DFT results

crystal  space group  theory  states at the Fermi level [per eV per atom]
HfN$_{6}$Zr$_{4}$  Cmcm, no. 63  r2SCAN  0.24
Mn$_{3}$Pt  P6$_{3}$/mmc, no. 194  r2SCAN  0.48